Ra2LaAsO6 in Fm-3m
functional: PBEsol, harmonic, at constant volume
PBEsol harmonic phonon heat capacity CV at 298 K: 206 J/(mol K)

ilmenite-type CuVO3 in R-3
functional: PBEsol, harmonic, at constant volume
PBEsol harmonic phonon heat capacity CV at 298 K: 96.5 J/(mol K)

LaHfO2N in Pnma
functional: PBEsol, harmonic, at constant volume
PBEsol harmonic phonon heat capacity CV at 298 K: 102.0 J/(mol K)

zircon-type YVO4, element: V
functional: PBEsol, harmonic, at constant volume
PBEsol harmonic phonon heat capacity CV at 298 K: 111.6 J/(mol K)
experiment: heat capacity = 115 J/(mol K) (zircon, 298 K)

ScCo2B2 in I4/mmm
functional: PBEsol, harmonic, at constant volume
PBEsol harmonic phonon heat capacity CV at 298 K: 96.0 J/(mol K)

Co5CdIn10 in P2/m
functional: PBEsol, harmonic, at constant volume
PBEsol harmonic phonon heat capacity CV at 298 K: 382 J/(mol K)

Ni6Si2B in P-62m
functional: PBEsol, harmonic, at constant volume
PBEsol harmonic phonon heat capacity CV at 298 K: 193.5 J/(mol K)

CaFe4As12 in Im-3
functional: PBEsol, harmonic, at constant volume
PBEsol harmonic phonon heat capacity CV at 298 K: 393 J/(mol K)